First-principles data

At the r2SCANh level, SrAl2C2 [P-3m1] shows a volume of the conventional unit cell of 70.25 Å³ and a number of formula units Z of 1.

According to DFT-r2SCAN, Ta2Fe3GaAs [R3m] has a volume of the conventional unit cell (hexagonal axes, Z = 3) of 288.1 Å³.

At the PET-OMat-S+D3(BJ) (machine-learned potential) level, trigonal tellurium [P3121] shows a volume of the conventional unit cell of 98.31 Å³ and a number of atoms in the cell of 3.

At the DFT-PBEsol level, CuIn2AsSe2 [I-4m2] shows a volume of the conventional unit cell (Z = 2) of 305.2 Å³ and a volume per atom of 25.44 Å³.

At the DFT-r2SCAN level, WFeIrRh [I-4m2] shows a volume of the conventional unit cell (8 atoms) of 111.4 Å³.

According to DFT-r2SCAN, dipotassium monoxide [P42/mnm] has a volume of the conventional unit cell of 154.3 Å³ and a number of formula units Z of 2.

According to PBEsol+U+D3(BJ), double perovskite Cs2NaTbCl6 has a volume of the conventional unit cell of 1161 Å³ and a number of atoms in the cell of 40.

According to DFT-PBEsol, alpha-quartz germanium(IV) oxide has a volume of the conventional unit cell of 122.7 Å³ and a number of atoms in the cell of 9.

At the DFT-HSE06 level, Na2CuAlAs2 [Pmc21] shows a volume of the conventional unit cell (Z = 2) of 262.6 Å³ and a volume per atom of 21.88 Å³.

According to DFT-r2SCAN, lead metagermanate [R-3] has a volume of the conventional unit cell (hexagonal axes) of 483.0 Å³, a number of atoms in the cell of 30 and a volume per atom of 16.10 Å³.

According to DFT-PBEsol, FePtNi [P-6m2] has a volume of the conventional unit cell of 37.40 Å³ and a number of atoms in the cell of 3.

At the vdW-DF-cx level, In2AlP2Sb [P3m1] shows a volume of the conventional unit cell (Z = 1) of 163.0 Å³.

According to DFT (LDA), β-magnesium dihydride [Pa-3] has a volume of the conventional unit cell of 105.9 Å³ and a number of formula units Z of 4.

At the DFT-r2SCAN level, Sc5HfN6 [C2/m] shows a volume of the conventional unit cell (Z = 2) of 273.1 Å³.

According to optB88-vdW, Sc4Sb3Se [Pm-3m] has a volume of the conventional unit cell (8 atoms) of 194.7 Å³.

At the r2SCAN+rVV10 level, Mg2GeBr6 [P-31m] shows a volume of the conventional unit cell (9 atoms) of 247.6 Å³ and a volume per atom of 27.51 Å³.

At the DFT-r2SCAN level, Ra3MoO6 [P-1] shows a volume of the conventional unit cell of 353.0 Å³ and a number of formula units Z of 2.

According to DFT-r2SCAN, CaAg6Ga2 [P4/mmm] has a volume of the conventional unit cell (9 atoms) of 170.9 Å³ and a volume per atom of 18.99 Å³.

At the HSE06+D3(BJ) level, VSn3Se8 [P2/m] (remark: doubtful: it relaxed to a cell whose proportions differ from the given one's by over 8%) shows a volume of the conventional unit cell (Z = 1) of 275.1 Å³.

According to MACE-MPA-0 (machine-learned potential), Zr2VCN2 [Imm2] has a volume of the conventional unit cell (Z = 2) of 137.1 Å³.

According to DFT-r2SCAN, Sr2Mo2O5 [Pbam] has a volume of the conventional unit cell of 1097 Å³ and a number of formula units Z of 8.

At the DFT-r2SCAN level, SrMg3SnN4 [Cm] shows a volume of the conventional unit cell (18 atoms) of 254.1 Å³.

According to DFT-r2SCAN, AlB2-type TaB2 [P6/mmm] has a volume of the conventional unit cell (3 atoms) of 27.33 Å³.

At the rVV10 level, rhenium ditelluride [P-3m1] shows a volume of the conventional unit cell of 80.12 Å³ and a number of formula units Z of 1.

According to DFT (LDA), InGaAl2Sb2As2 [Pm] has a volume of the conventional unit cell of 211.5 Å³, a number of formula units Z of 1 and a volume per atom of 26.44 Å³.

At the r2SCAN+rVV10 level, YNi2Al3 [P6/mmm] shows a volume of the conventional unit cell of 93.42 Å³ and a number of formula units Z of 1.

According to MACE-MPA-0 (machine-learned potential), B2AlP3 [P3m1] has a volume of the conventional unit cell of 171.7 Å³ and a number of formula units Z of 2.

According to DFT-HSE06, W4Mo3 [R-3m] has a volume of the conventional unit cell (hexagonal axes) of 328.8 Å³, a number of atoms in the cell of 21 and a volume per atom of 15.66 Å³.

According to DFT-PBEsol, BaSr8Ca4 [I4/m] has a volume of the conventional unit cell of 1246 Å³ and a number of atoms in the cell of 26.

According to r2SCAN+U, KFeGe2O6 [Fdd2] has a volume of the conventional unit cell of 1382 Å³ and a number of formula units Z of 8.

According to DFT-PBEsol, Sr2Sb2O2S3 [C2/m] has a volume of the conventional unit cell (18 atoms) of 382.6 Å³ and a volume per atom of 21.26 Å³.

According to r2SCAN+rVV10, vanadium oxide dichloride [C2/c] has a volume of the conventional unit cell of 297.0 Å³ and a number of atoms in the cell of 16.